monoclinic sodium hexafluorocobaltate(III) (Na3CoF6) in P21/c | harmonic phonons (r2SCAN+U, with PBEsol+U's Born charges) | average vibrational frequency from r2SCAN with a Hubbard U correction 247 1/cm | upper limit of the r²SCAN+U phonon spectrum 573 1/cm | zero-point energy (r2SCAN+U) 45.9 meV atom⁻¹ | C_V at 298 K (harmonic, r²SCAN+U) 217 J/(mol K)
rhombohedral nickel trifluoride (NiF3) in R-3 | harmonic phonons (r2SCAN+U, with PBE+U's Born charges) | average vibrational frequency from r2SCAN with a Hubbard U correction 336 1/cm | upper limit of the r²SCAN+U phonon spectrum 669 1/cm | zero-point energy (r2SCAN+U) 62.5 meV atom⁻¹ | C_V at 298 K (harmonic, r²SCAN+U) 78.8 J/(mol K)